| Formula | Symmetry | Theory | Result |
|---|---|---|---|
| tetragonal Ag1 La3 N3 | No. 123 | r²SCAN | ⟨q_Bader⟩(Ag) -0.18 e; ⟨q_Bader⟩(La) 1.74 e; ⟨q_Bader⟩(N) -1.68 e |
| hexagonal Ba5 O13 P3 | No. 176 | r²SCAN | ⟨q_Bader⟩(Ba) 1.66 e; ⟨q_Bader⟩(P) 3.85 e; ⟨q_Bader⟩(O) -1.53 e |